DFT results

We ran r2SCANh, of the electrons alone, at long wavelengths on hexagonal thallium tantalum oxide (Tl3TaO4) (#173) and found that its birefringence is 0.045 and its refractive index is 1.923.
We ran r2SCAN+rVV10 on triclinic thallium mercury indium chloride (Tl2HgIn2Cl6) (#2) and found that its mean Bader basin volume (Tl) is 29.4 Å³, its mean Bader basin volume (Hg) is 33.8 Å³, its mean Bader basin volume (In) is 19.5 Å³ and its mean Bader basin volume (Cl) is 28.3 Å³.
We ran DFT-r2SCAN on Nb8C (P-1) and found that its energy of formation is -0.2 eV/atom.
When the (131) surface of Fe5Ni (Cmmm) is calculated with DFT-r2SCAN, the work function is 4.8 eV.
We ran DFT (LDA) on the (100) facet of orthorhombic Pb5SSe2Te2 (#44) (8.8 Å thick) and found that its surface ionization energy is 4.6 eV.
We ran DFT-r2SCAN on tetragonal La2Ni4AlSn3 intermetallic (#115) and found that its field gradient Vzz (La) is 4.23 ×10²¹ V/m², its field gradient's asymmetry (La) is 0.48, its quadrupole coupling size (La) is 21.1 MHz, its highest NQR line (La) is 4.41 MHz, its field gradient Vzz (Al) is -1.26 ×10²¹ V/m² and its field gradient's asymmetry (Al) is 0.00.
We ran r2SCAN+DMFT at 600 K with a fixed double counting, paramagnetic on rhombohedral manganese aluminum carbide (MnAl3C3) (#160) (double counting: fixed, bands: r2scan, kelvin: 600) and found that its paramagnet's gap by DMFT is 0.0 eV, its paramagnet's largest lasting local moment along one axis by DMFT is 1.22 μB and its largest instantaneous local moment along one axis by DMFT is 2.19 μB.
We ran SOGGA on orthorhombic CrAl2 intermetallic (#62) (AFM stacking of FM (010) layers) and found that its net moment is 0.0 μB/atom.
When HfNi6Sn (P4/mmm) is calculated with DFT-r2SCAN, the states at Fermi level with spin-orbit coupling is 0.24 per eV per atom.
We ran DFT-r2SCAN on triclinic Ca13Rh2 intermetallic (#2) and found that its electrons per atom (filled shells, Rh 4d) is 9.2 and its band centre from the Fermi level (filled shells, Rh 4d) is -2.08 eV.
We ran mTASK on SrAl2ZrO6 (R32) and found that its mean electron mass is 1.42 m_e.
We ran DFT-r2SCAN on orthorhombic MgHf5Co6 intermetallic (#71) and found that its volume is 15 Å³/atom.
When hexagonal YZn5 intermetallic (#191) is calculated with DFT-r2SCAN, the electrons per atom (filled shells, Y 4d) is 2.9, the band centre from the Fermi level (filled shells, Y 4d) is -2.20 eV, the electrons per atom (filled shells, Zn 3d) is 10 and the band centre from the Fermi level (filled shells, Zn 3d) is -7.76 eV.
We ran r2SCAN+rVV10 on rhombohedral cesium potassium indium iodide (CsKIn2I8) (#148) and found that its energy above hull is 13 meV/atom, its cohesive energy is 2.57 eV/atom, its density is 4.24 g/cm³ and its formation energy with spin-orbit coupling is -1.004 eV/atom.
We ran DFT-r2SCAN on tetragonal cerium iridium silicide (CeIr2Si) (#141) and found that its largest spin moment within a sphere is 0.72 μB.
When tetragonal palladium tin silicide (Pd5SnSi) (#123) is calculated with DFT-r2SCAN, the bulk modulus is 173 GPa.
When KNbTe2 (R-3m) (double counting: fixed, bands: pbesol, kelvin: 600) is calculated with PBEsol+DMFT at 600 K with a fixed double counting, the magnetic ions' share of the states at the poorer edge of the gap by DMFT, taken as 0 if there is no gap or a wide band sets it is 0.00 %.
We ran DFT-r2SCAN on Sr2Ir4SnSb3 (P-4m2) and found that its colour CIELAB (L*) is 75, its colour CIELAB (a*) is 0.00, its colour CIELAB (b*) is 8 and its colour CIELAB (C*) is 8.
We ran r2SCAN+U+rVV10 on monoclinic magnesium manganese chloride (MgMnCl6) (#5) and found that its exfoliation energy is 12.1 meV/Å², its exfoliation energy is 48 meV/atom, its layer ionisation energy is 8.20 eV and its layer electron affinity is 6.64 eV.
When an O-on-F substitution in tetragonal silver hexafluorotitanate (Ag2TiF6) (#136) (8j, frac. coords. 0.32 0.32 0.37) is calculated with r2SCAN with HSE06 band edges (remark: further charges may be stable), the unpaired electrons (charge 0) is 1 and the unpaired electrons (charge -1) is 0.00.
When cubic lanthanum copper manganese oxide (La8CuMn7O24) (#221) is calculated with DFT-HSE06, the calculated band gap is 0.0 eV.
When amorphous Er1O0.91N0.39 on monolayer MoSe2 is calculated with dielectric-dependent PBE0 (remark: a learned potential made the glass; this method failed its lab check; 4f levels left out), the calculated insulator gap is 3.453 eV.
We ran DFT-HSE06 on cubic molybdenum cobalt gallium sulfide (Mo4CoGaS8) (#216) and found that its largest spin moment on one atom is 1.569 μB.
When tetragonal La2Ag intermetallic (#140) is calculated with DFT-r2SCAN, the permittivity at 633 nm (ε1) is -13 and the permittivity at 633 nm (ε2) is 16.
We ran r2SCAN+rVV10 on orthorhombic Te2SO7 (#31) and found that its rms displacement along one axis at 298 K (Te) is 0.087 Å, its rms displacement along one axis at 298 K (S) is 0.095 Å and its rms displacement along one axis at 298 K (O) is 0.118 Å.
When orthorhombic yttrium osmium hydride (YOsH5) (#63) is calculated with DFT-r2SCAN, the cohesive energy with spin-orbit coupling is 3.85 eV/atom.
We ran r2SCAN+U on tetragonal PdNiTeO6 (#102) and found that its field gradient Vzz (Ni) is -0.83 ×10²¹ V/m², its field gradient's asymmetry (Ni) is 0.38, its quadrupole coupling size (Ni) is 3.27 MHz, its highest NQR line (Ni) is 1.67 MHz, its field gradient Vzz (Te) is -2.51 ×10²¹ V/m² and its field gradient's asymmetry (Te) is 0.68.
We ran r2SCAN+U on orthorhombic Cu3GeF8 (#21) and found that its mean Bader charge (Cu) is 1.04 e, its mean Bader charge (Ge) is 2.78 e and its mean Bader charge (F) is -0.74 e.
When the Ni(111)–Nb2O5(110) (B-type pentoxide type) interface is calculated with r2SCAN+rVV10, the spacing is 1.73 Å.
We ran r2SCAN+U+rVV10 on trigonal manganese chromium oxide (MnCr2O8) (#147) and found that its mean phonon frequency (Mn) is 317 cm-1, its mean phonon frequency (Cr) is 438 cm-1 and its mean phonon frequency (O) is 452 cm-1.
When rhombohedral LaYAl6 intermetallic (#160) is calculated with DFT-r2SCAN, the interband ε2 (3 eV) is 16 and the interband ε2 (5 eV) is 8.4.
When the (103) facet of tetragonal yttrium gold silicide (YAu2Si2) (#139) (top layer Au, then Si) is calculated with DFT-r2SCAN, the work function is 4.4 eV.